Computed values

1. Cu2ZnSnSe4 (I-42m), Zr substituting for Cu, 1 in 10: BLYP (remark: doubtful) net spin moment of the cell 0.345 μB, largest spin moment on one atom 0.089 μB
2. rhombohedral LaGaO3 (R-3c), neutral Ga vacancy, 30-atom cell: r²SCAN net spin moment of the cell 3 μB, largest spin moment on one atom 0.395 μB
3. K4H2ClBr (P2/m), F_i^0, 32-atom supercell: PBEsol net spin moment of the cell 1 μB
4. Ga3AlP3Sb (R3m), v_P^0 (next to 4 Ga), 32-atom supercell: BLYP (remark: doubtful: the moment doesn't fit the electron count, so bands are partly filled on this k-mesh) net spin moment of the cell 0.556 μB, largest spin moment on one atom 0.080 μB
5. BiSeO (I4/mmm), As_Se, substitution level 1/10: r²SCAN net spin moment of the cell 1 μB, largest spin moment on one atom 0.185 μB
6. AlBNP (Pmc2_1), v_Al^0, 64-atom supercell: PBEsol (remark: doubtful: the cell isn't fully relaxed) net spin moment of the cell 1.093 μB, largest spin moment on one atom 0.205 μB
7. In2Ga2S3Te (P3m1), v_In^0 (site 1 of 2), 32-atom supercell: LDA (remark: doubtful) net spin moment of the cell 0.000 μB, largest spin moment on one atom 0.000 μB
8. K3Na3Pt3SbTe5 (P1), distant dopant pair: r²SCAN net spin moment of the cell 2 μB, largest spin moment on one atom 0.247 μB
9. SrBiNO5 (P1), Sn substituting for Bi, 1 in 4: PBEsol (remark: doubtful: it relaxed to a cell whose proportions differ from the given one's by over 8%) net spin moment of the cell 1 μB, largest spin moment on one atom 0.132 μB
10. Ag2CdSnSSe3 (Cm), Fe substituting for Sn, 1 in 4: LDA net spin moment of the cell 3.982 μB, largest spin moment on one atom 3.417 μB
11. Rb2CuAuCl2Br4 (I4/mmm), S_Br, substitution level 1/12: DSH net spin moment of the cell 1 μB, largest spin moment on one atom 0.802 μB
12. andalusite (Al2SiO5), Cr_Al (6-fold site), substitution level 1/8: PBEsol net spin moment of the cell 3 μB, largest spin moment on one atom 2.438 μB
13. WMo3Se4Te4 (Pmm2), In_Mo (site 3 of 3), substitution level 1/6: r2SCAN+rVV10 (remark: doubtful: the moment doesn't fit the electron count, so bands are partly filled on this k-mesh) net spin moment of the cell 1.375 μB, largest spin moment on one atom 0.520 μB
14. Lu2Si2O7 (P21/m), N substituting for O (site 5 of 5), 1 in 28: PBEsol net spin moment of the cell 1 μB, largest spin moment on one atom 0.551 μB
15. WMo4S8Se2 (Cm), Sc substituting for Mo (site 3 of 4), 1 in 12: r2SCAN+rVV10 (remark: doubtful) net spin moment of the cell 0.200 μB, largest spin moment on one atom 0.046 μB
16. In2AlP3 (P3m1), Mg_In (site 3 of 4), substitution level 1/16: r²SCAN (remark: doubtful: the moment doesn't fit the electron count, so bands are partly filled on this k-mesh) net spin moment of the cell 0.556 μB, largest spin moment on one atom 0.062 μB